compound; space group; system; theory; remark; result
orthorhombic LaYIn3; Cmcm; -; r2SCAN meta-GGA; -; "G-modulus 30.9 GPa; tensile modulus 78.3 GPa; Poisson ratio 0.27; crystallographic density Dx 6.77 g/cc; inverse volume compressibility 52.2 GPa; AU 2.6"
triclinic C11H10ClCuN3O2; P-1; -; HSE06 hybrid DFT; -; theoretical band gap 3.03 eV
cubic BaTaF7; Pa-3; -; r2SCAN meta-GGA; -; "G-modulus 25.9 GPa; tensile modulus 66.8 GPa; Poisson ratio 0.29; crystallographic density Dx 6.16 g/cc; inverse volume compressibility 52.4 GPa; AU 0.43"
fergusonite neodymium niobate; -; (11-1) surface plane, O-terminated, with Nd beneath; r2SCAN meta-GGA; 4f levels left out; directionally averaged tensile surface stress 0.6 N/m
antiferroelectric potassium cyanide; -; -; PET-OMAD-S (machine-learned potential); -; average volume per atom 22.1 Å^3/atom
tetragonal CuCdCr4O8; I-4m2; -; r²SCAN+U; -; "hull distance 22 meV per atom; crystallographic density Dx 5.62 g/cc"
KAcPdO3; C2/m; -; r2SCAN meta-GGA; -; theoretical band gap 0.54 eV
monoclinic Ta4C3; C2/m; -; r2SCAN meta-GGA; -; average volume per atom 12.3 Å^3/atom